At the r2SCAN+U level, Fe$_{10}$O$_{11}$ [P$\bar{1}$] shows an electron density-of-states effective mass of 22 m_0, an electron effective density of states (Nc) at room temperature of 2.6e+21 cm^-3, an E(next same-spin CB) − E(lowest CB) of 0.00 eV, a m$_{dh}$* of 26 m_0, a VB effective density of states at room temperature of 3.3e+21 cm^-3 and a valence-band separation E$_{v1}$ − E$_{v2}$ within the VBM spin channel of 0.01 eV. According to r2SCAN+rVV10, TlAgThCl$_{6}$ [P$\bar{3}$1c] has an electron density-of-states effective mass of 30 m_0, an electron effective density of states (Nc) at room temperature of 4.1e+21 cm^-3, an energy separation between the two lowest conduction bands of 0.00 eV, an effective mass of holes of 2.1 m_0, a m$_{dh}$* of 3.0 m_0 and a VB effective density of states at room temperature of 1.3e+20 cm^-3. At the r2SCAN level, HfTiO4 [P-1] shows an electron density-of-states effective mass of 9.9 m_0, an electron effective density of states (Nc) at room temperature of 7.9e+20 cm^-3, an energy separation between the two lowest conduction bands of 0.01 eV, an effective mass of holes of 2.3 m_0, a m$_{dh}$* of 3.7 m_0 and a VB effective density of states at room temperature of 1.8e+20 cm^-3. At the r2SCAN+rVV10 level, SrTcCl6 [R-3] shows an electron density-of-states effective mass of 6.0 m_0, an electron effective density of states (Nc) at room temperature of 3.7e+20 cm^-3, an E(next same-spin CB) − E(lowest CB) of 0.01 eV, an effective mass of holes of 5.1 m_0, a m$_{dh}$* of 5.1 m_0 and a VB effective density of states at room temperature of 2.9e+20 cm^-3. According to r2SCAN+rVV10, C$_{8}$H$_{4}$F$_{3}$N [P2$_{1}$/c] has an electron density-of-states effective mass of 13 m_0, an electron effective density of states (Nc) at room temperature of 1.2e+21 cm^-3, an energy separation between the two lowest conduction bands of 0.00 eV, an effective mass of holes of 3.5 m_0, a m$_{dh}$* of 7.8 m_0 and a VB effective density of states at room temperature of 5.4e+20 cm^-3. At the r2SCAN+U level, CaCoSi4O10 [Ccce] shows an electron density-of-states effective mass of 1.4 m_0, an electron effective density of states (Nc) at room temperature of 4.2e+19 cm^-3, an E(next same-spin CB) − E(lowest CB) of 0.00 eV, a separation between E$_{c}$↑ and E$_{c}$↓ of 0.79 eV, an effective mass of holes of 16 m_0 and a m$_{dh}$* of 8.8 m_0. According to r2SCAN, VFe$_{4}$AlSi$_{2}$ [R$\bar{3}$m] has an electron density-of-states effective mass of 12 m_0, an electron effective density of states (Nc) at room temperature of 1e+21 cm^-3, an energy separation between the two lowest conduction bands of 0.00 eV, an effective mass of holes of 0.70 m_0, a m$_{dh}$* of 1.2 m_0 and a VB effective density of states at room temperature of 3.2e+19 cm^-3. According to r2SCAN+U, CoSb$_{2}$O$_{6}$ [P321] has an electron density-of-states effective mass of 0.19 m_0, an electron effective density of states (Nc) at room temperature of 2.1e+18 cm^-3, an E(next same-spin CB) − E(lowest CB) of 3.06 eV, a separation between E$_{c}$↑ and E$_{c}$↓ of 0.02 eV, an effective mass of holes of 12 m_0 and a m$_{dh}$* of 9.3 m_0. At the r2SCAN level, PbErCuS$_{3}$ [Cmcm] shows an electron density-of-states effective mass of 2.0 m_0, an electron effective density of states (Nc) at room temperature of 7.2e+19 cm^-3, an energy separation between the two lowest conduction bands of 0.28 eV, an effective mass of holes of 1.8 m_0, a m$_{dh}$* of 3.5 m_0 and a VB effective density of states at room temperature of 1.6e+20 cm^-3. At the r2SCAN level, BaTi(PO$_{4}$)$_{2}$ [P$\bar{3}$m1] shows an electron density-of-states effective mass of 2.1 m_0, an electron effective density of states (Nc) at room temperature of 7.8e+19 cm^-3, an energy separation between the two lowest conduction bands of 0.22 eV, an effective mass of holes of 3.6 m_0, a m$_{dh}$* of 16 m_0 and a VB effective density of states at room temperature of 1.6e+21 cm^-3. According to r2SCAN, KLiP$_{2}$O$_{6}$ [C2/c] has an electron density-of-states effective mass of 0.56 m_0, an electron effective density of states (Nc) at room temperature of 1.1e+19 cm^-3, an energy separation between the two lowest conduction bands of 0.88 eV, an effective mass of holes of 42 m_0, a m$_{dh}$* of 12 m_0 and a VB effective density of states at room temperature of 1.1e+21 cm^-3. According to r2SCAN, RbLuZnO$_{3}$ [Cmcm] has an electron density-of-states effective mass of 0.38 m_0, an electron effective density of states (Nc) at room temperature of 6e+18 cm^-3, an energy separation between the two lowest conduction bands of 1.95 eV, an effective mass of holes of 5.3 m_0, a m$_{dh}$* of 13 m_0 and a VB effective density of states at room temperature of 1.1e+21 cm^-3. According to r2SCAN, LaY5N6 [C2/m] has an electron density-of-states effective mass of 0.57 m_0, an electron effective density of states (Nc) at room temperature of 1.1e+19 cm^-3, an energy separation between the two lowest conduction bands of 1.27 eV, an effective mass of holes of 0.58 m_0, a m$_{dh}$* of 1.2 m_0 and a VB effective density of states at room temperature of 3.4e+19 cm^-3. At the r2SCAN+rVV10 level, SbSeCl [Pnma] shows an electron density-of-states effective mass of 1.5 m_0, an electron effective density of states (Nc) at room temperature of 4.8e+19 cm^-3, an energy separation between the two lowest conduction bands of 0.00 eV, an effective mass of holes of 2.3 m_0, a m$_{dh}$* of 3.1 m_0 and a VB effective density of states at room temperature of 1.3e+20 cm^-3. At the r2SCAN+rVV10 level, AuPaBr$_{6}$ [P$\bar{1}$] shows an electron density-of-states effective mass of 19 m_0, an electron effective density of states (Nc) at room temperature of 2.1e+21 cm^-3, an energy separation between the two lowest conduction bands of 0.17 eV, an effective mass of holes of 2.2 m_0, a m$_{dh}$* of 5.2 m_0 and a VB effective density of states at room temperature of 3e+20 cm^-3. At the r2SCAN+rVV10 level, BaAg$_{2}$SiTeS$_{3}$ [P1] shows an electron density-of-states effective mass of 0.68 m_0, an electron effective density of states (Nc) at room temperature of 1.4e+19 cm^-3, an energy separation between the two lowest conduction bands of 1.21 eV, an effective mass of holes of 0.45 m_0, a m$_{dh}$* of 0.48 m_0 and a VB effective density of states at room temperature of 8.3e+18 cm^-3.